First-principles data

## francium potassium yttrium chloride Fr2KYCl6 (Fm-3m, No. 225)
LDA+SOC results
cell volume (40 atoms): 1279 Å³

## α-quartz SiO2 (P3221)
MACE-MPA-0 (machine-learned potential) results
cell volume: 120.4 Å³
number of formula units Z: 3

## terbium titanium tantalum nitride TbTiTaN4 (P21/c, No. 14)
DFT (r2SCAN) results
cell volume (Z = 8): 646.2 Å³

## CsPbTlCl6 (P312)
DFT (LDA) results
remark: doubtful: it relaxed to a cell whose proportions differ from the given one's by over 8%
cell volume: 302.4 Å³
number of atoms in the cell: 9
volume per atom: 33.60 Å³

## MgGeN2 (P3m1, No. 156)
PBE+D3(BJ) results
cell volume: 49.09 Å³
number of atoms in the cell: 4
volume per atom: 12.27 Å³

## Mg4SSe2Te (R3m, No. 160)
r²SCAN+SOC results
cell volume (hexagonal axes): 649.5 Å³
number of formula units Z: 3

## cesium chloride CsCl3 (R-3m, No. 166)
r²SCAN+rVV10+SOC results
cell volume (hexagonal axes, 12 atoms): 367.4 Å³

## calcium palladium gold phosphide CaPdAuP2 (I-4m2, No. 119)
PET-OMat-S (machine-learned potential) results
cell volume (Z = 2): 180.8 Å³

## Mo3GeAs4 (P-4n2, No. 118)
r²SCAN+rVV10 results
cell volume: 512.0 Å³
number of formula units Z: 4
volume per atom: 16.00 Å³

## intermetallic Ti4CoNiAl5 (Pm, No. 6)
MS-PBEl results
cell volume: 169.7 Å³
number of formula units Z: 1
volume per atom: 15.43 Å³

## CO2-III (Cmce)
BEEF-vdW results
cell volume (12 atoms): 192.6 Å³
volume per atom: 16.05 Å³

## potassium palladium selenide K2PdSe2 (Immm, No. 71)
optB88-vdW results
cell volume: 271.4 Å³
number of formula units Z: 2

## scandium gallium aluminum nitride ScGa2Al3N6 (C2/m, No. 12)
DFT (r2SCAN) results
cell volume (24 atoms): 220.5 Å³

## NaLi2Sr8Cu2Si4I2Cl3 (R-3m, No. 166)
r²SCAN+rVV10 results
cell volume (hexagonal axes, Z = 3): 1798 Å³

## zirconium titanium nickel germanide ZrTiNi2Ge4 (P4mm, No. 99)
MS0 results
cell volume (8 atoms): 120.4 Å³

## SrGeSe2 (Pmc21)
r²SCAN+rVV10 results
cell volume: 206.5 Å³
number of atoms in the cell: 8

## cesium cadmium indium phosphide CsCdIn3P4 (Cm, No. 8)
HSEsol results
cell volume: 484.2 Å³
number of atoms in the cell: 18
volume per atom: 26.90 Å³

## gallium germanide GaGe (Cm, No. 8)
HISS results
cell volume: 166.2 Å³
number of formula units Z: 4

## tungsten nitride W3N2 (R-3m, No. 166)
MS-PBEl results
cell volume (hexagonal axes, 15 atoms): 170.1 Å³

## Li2YScCO2 (R3m, No. 160)
DFT (r2SCAN) results
cell volume (hexagonal axes): 239.2 Å³
number of formula units Z: 3
volume per atom: 11.39 Å³

## potassium barium niobium sulfide KBaNbS4 (I-4, No. 82)
r²SCANh results
cell volume: 431.8 Å³
number of formula units Z: 2
volume per atom: 30.84 Å³

## KSr4O4F (I4/m)
HSEsol results
cell volume: 340.2 Å³
number of atoms in the cell: 20

## intermetallic BaRh2 (P4332, No. 212)
DFT (PBEsol) results
cell volume: 292.4 Å³
number of formula units Z: 4

## Sc6Ge2Te3S (C2/m, No. 12)
DFT (r2SCAN) results
cell volume: 544.1 Å³
number of atoms in the cell: 24